MoRuNi2 in I-4m2 by r2SCAN+rVV10 => calculated VBM–CBM gap 0.00 eV
MgCdSe2 in P-4m2, -0.75% biaxial strain in the (100) plane by DFT (r2SCAN) => calculated VBM–CBM gap 1.92 eV
SrMgAg, film, in (100) orientation,, thickness t ≈ 9 Å (ordered-cell indices), Cu substitution at the outermost Ag sites by DFT (PBEsol) => calculated VBM–CBM gap 0.00 eV
Au8Sn2Ge in C2/m, no. 12 by hybrid DFT (HSE06) => calculated VBM–CBM gap 0.00 eV
InB3P3As in Cm, no. 8, pressure: 4 GPa by r2SCAN+rVV10 => calculated VBM–CBM gap 0.00 eV
Li2HgBr4 in Fmm2, no. 42 by HISS => calculated VBM–CBM gap 4.27 eV
ZrAtBr3 in Cc, no. 9 by r2SCAN+rVV10 => calculated VBM–CBM gap 2.09 eV
Ni2S in Cmcm, no. 63, using the Ni2Se cell parameters by r2SCAN+rVV10 => calculated VBM–CBM gap 0.00 eV